## C44H28LiN4 (#2)
r²SCAN+rVV10 shifted to the HSE06 gap results
index of refraction at 589 nm along a principal axis tilted 33° from b: 1.76
principal refractive index at 589 nm (47° from a): 4.32
n (λ = 589 nm, E at 17° to c): 4.49

## CeNiGa2 (#65)
DFT-r2SCAN results
density: 7.41 g/cm³

## SiSSe (#14), -2% axial strain in the [001] direction
HSE06+D3 results
theoretical E_g^dir: 3.918 eV
median of the energy distribution of optical transitions: 7.754 eV
strain energy: 1.383 meV atom⁻¹
σ_uniaxial (tensile > 0): -0.771 GPa

## Ag2P2O7 (#15), temperature: 600 K
DFT-r2SCAN results
third-order force as a percentage of the second-order force for classical thermal displacements: 20
percentage contribution of four-phonon processes to the scattering of heat-carrying phonons: 42
coherence contribution to lattice thermal conductivity in percent: 38

## Pb3Ti4SnW4O24 (P1)
r²SCAN with the gap of HSE06, with independent particles results
extinction coefficient k of the film at 532 nm: 0.00
real part of the film's complex refractive index at 532 nm: 2.65

## Sr29Ac2O32 (#12), (22-1) surface
DFT-r2SCAN results
surface formation energy: 0.8 J m-2

## 1L MoSe2 supported on Ti2CCl2
r²SCAN+rVV10 results
unrelaxed work of separation W_sep: 0.282 J m-2
interfacial spacing: 3.373 angstrom
work function Φ of the contact: 4.619 eV
vacuum level shift on adding the 2D layer: 0.117 eV

## Rb3NaTh3S8 (#166)
r²SCAN+SOC results
spin-orbit-induced spin splitting in the valence band: 0.00 meV
valence-band spin-splitting coefficient α: 0.00 eV Å
conduction-band spin splitting: 0.00 meV
conduction-band spin-splitting constant α: 0.00 eV Å

## IrTe5 (#12), (010) surface, thickness t = 4.1 Å
DFT (LDA) results
remark: doubtful: it includes the strain energy of another functional's geometry
surface formation energy: 0.6 J m-2

## ZrS2 (Fd-3m)
GFN1-xTB (tight binding) results
cell volume per atom: 25 A^3/atom

## Fe10CoPd (#12), +2% axial strain in the [010] direction
DFT-r2SCAN results
a-axis length: 8.170 angstrom
b lattice parameter: 5.865 angstrom
c: 6.405 angstrom
density: 8.264 g/cm³
mean nearest-neighbour distance: 2.470 angstrom
smallest first-neighbour distance of iron: 2.443 angstrom

## InAlN2 (#122), N-site vacancy
a hydrogen-like model (on r²SCAN+rVV10's band mass) results
remark: a hydrogen-like estimate
donor level below the CBM (DD-RSH-CAM): 0.03 eV

## CaPt2 (#194)
DFT-r2SCAN results
CIE L*: 78
redness (a*): 3
CIE b*: 4
C* value in CIELAB color space: 5

## Lu4Os7Ge6 (Im-3m)
DFT-r2SCAN results
net spin moment with SOC: 0.00 μB per formula unit

## K3Ni2PaO6 (#12)
r²SCAN+U results
magnetic moment per atom: 0.3 Bohr magnetons per atom

## Sn3SiC4 (#187)
rev-vdW-DF2 results
cell volume per atom: 16 A^3/atom